{"compound": "CsNa2TaS4", "space_group": "I-42m", "method": "PET-MAD-S 1.6 (machine-learned potential)", "elastic constant C44 [GPa]": 7.58, "Poisson's ratio (Hill average)": 0.318, "longitudinal speed of sound in a polycrystal [km/s]": 3.270, "transverse speed of sound in a polycrystal [km/s]": 1.688, "elastic Debye temperature [K]": 182.0}
{"compound": "Y2FeRu3", "space_group": "R-3m", "method": "r2SCAN meta-GGA", "reflectance (450 nm) [%]": 60, "reflectance (550 nm) [%]": 65, "reflectance (633 nm) [%]": 66, "reflectance (650 nm) [%]": 67}
{"compound": "methylammonium hexafluorosilicate", "space_group": "C2/c", "method": "r2SCAN+D3(BJ)", "volume [Å³/atom]": 8.9}
{"compound": "Ra2GeO4", "space_group": "I4/mmm", "system": "(001)-oriented surface, 20.0 Å thick", "method": "r2SCAN meta-GGA", "surface electron affinity [eV]": 0.56}
{"compound": "CaZn10In", "space_group": "Pmmm", "method": "r2SCAN meta-GGA", "wavelength (dip in reflectance) [nm]": 530, "reflectance (dip in reflectance) [%]": 72}
{"compound": "BaCaAl4O8", "space_group": "P-31m", "system": "mobile holes (h⁺)", "method": "r2SCAN+SOC", "Seebeck coefficient at 300 K (doping 1e+18 per cm³) [μV/K]": 717, "Seebeck coefficient at 300 K (doping 1e+19 per cm³) [μV/K]": 519, "Seebeck coefficient at 300 K (doping 1e+20 per cm³) [μV/K]": 327, "Seebeck coefficient at 300 K (doping 1e+21 per cm³) [μV/K]": 160}
{"compound": "Ru2PdZn9", "space_group": "P4/mmm", "method": "r2SCAN meta-GGA", "states at the Fermi level per eV per atom of its element (Ru 4d)": 1.19, "states at the Fermi level per eV per atom of its element (Pd 4d)": 0.35, "states at the Fermi level per eV per atom of its element (Zn 3d)": 0.015}
{"compound": "B2SO6", "space_group": "R32", "method": "r2SCAN+rVV10", "density [g/cm³]": 2.46, "cohesive energy [eV/atom]": 5.56}
{"compound": "RhSbTe4", "space_group": "P2/m", "method": "r2SCAN+rVV10", "absorption of a small sphere in water (400 to 700 nm) [μm²/μm³]": 12, "absorption of a small sphere in water (700 to 1350 nm) [μm²/μm³]": 3.7}
{"compound": "Rb2NaAlAs2", "space_group": "Ibam", "method": "r2SCAN+rVV10", "field gradient Vzz (Rb) [×10²¹ V/m²]": -2.89, "field gradient's asymmetry (Rb)": 0.36, "quadrupole coupling size (Rb) [MHz]": 9.32, "highest NQR line (Rb) [MHz]": 4.76, "field gradient Vzz (Na) [×10²¹ V/m²]": 1.17, "field gradient's asymmetry (Na)": 0.55}
{"compound": "HfTiCSb", "space_group": "P6_3mc", "method": "r2SCAN meta-GGA", "quadrupole coupling size (Sb) [MHz]": 276, "highest NQR line (Sb) [MHz]": 82.9}
{"compound": "ZrNi2Sb", "space_group": "P6_3/mmc", "method": "SCAN", "density of states within about 0.2 eV of the Fermi level [states/eV per atom]": 0.697}
{"compound": "thortveitite-type calcium pyroarsenate", "space_group": "C2/m", "method": "HSE06 hybrid DFT", "theoretical least direct gap [eV]": 5.76, "theoretical band gap with spin-orbit coupling [eV]": 5.76, "density [g/cm³]": 3.56, "energy above competing phases [meV/atom]": -17}
{"compound": "Sc6Co2Ga", "space_group": "Immm", "method": "r2SCAN meta-GGA", "electrons per atom (filled shells, Sc 3d)": 1.8, "band centre from the Fermi level (filled shells, Sc 3d) [eV]": -1.39, "electrons per atom (filled shells, Co 3d)": 8.0, "band centre from the Fermi level (filled shells, Co 3d) [eV]": -1.72, "electrons per atom (filled shells, Ga 4s)": 1.3, "band centre from the Fermi level (filled shells, Ga 4s) [eV]": -6.32}
{"compound": "double perovskite Ca2FeReO6", "method": "HSE06 hybrid DFT", "electronic permittivity": 6.88, "refractive index": 2.62, "birefringence": 0.420, "reflectance below the gap": 0.201, "electronic polarisability [Å³ per formula unit]": 18.4}
{"compound": "TiW2Mn", "space_group": "P4/nmm", "method": "r2SCAN meta-GGA", "shear modulus [GPa]": 99.8, "Young's modulus [GPa]": 265, "Poisson ratio": 0.33, "density [g/cm³]": 13.4, "hydrostatic bulk modulus [GPa]": 254, "universal anisotropy index": 0.15}
{"compound": "Ba16Nb5N19", "space_group": "P-1", "method": "r2SCAN meta-GGA", "bulk over shear modulus": 2.65, "longitudinal sound speed [km/s]": 3.99, "transverse sound speed [km/s]": 2.00, "mean sound speed [km/s]": 2.24, "Debye temperature [K]": 241, "minimum lattice thermal conductivity [W/(m K)]": 0.58}
{"compound": "LiMnAs2O7", "space_group": "P1", "method": "r2SCAN+U", "mean spins with what they induce (Mn) [μB]": 4}
{"compound": "plutonium monoantimonide", "space_group": "Fm-3m", "system": "(001)-oriented surface, 6.2 Å thick", "method": "PBEsol+SOC", "magnetic moment [μB/atom]": 2.35}
{"compound": "CsSrFe3O6", "space_group": "Pca2_1", "method": "r2SCAN+U", "volume [Å³/atom]": 18.1}
{"compound": "K3Tl3PbBr8", "space_group": "R-3m", "method": "r2SCAN+SOC", "valence spin splitting [meV]": 0.00, "valence spin splitting coefficient α [eV Å]": 0.00, "conduction spin splitting [meV]": 0.00, "conduction spin splitting coefficient α [eV Å]": 0.00}
{"compound": "In3AlN4", "space_group": "Cm", "system": "Sn on the In site, site 2a: 0.49 0 0.49", "method": "r2SCAN with HSE06 band edges", "remark": "further charges may be stable; Its formation energy is below zero at every Fermi level, so either the crystal takes up this defect in bulk, or a competing phase that would limit it isn't listed", "transition level above valence band (+1/0) [eV]": 1.40, "transition level below conduction band (+1/0) [eV]": 0.01}
{"compound": "Mn2Ru3Al", "space_group": "Cmmm", "method": "r2SCAN meta-GGA", "quadrupole coupling size (Al) [MHz]": 1.52, "highest NQR line (Al) [MHz]": 0.451}
{"compound": "Co4Al3Si", "space_group": "P4/mmm", "method": "r2SCAN meta-GGA", "bulk modulus [GPa]": 202}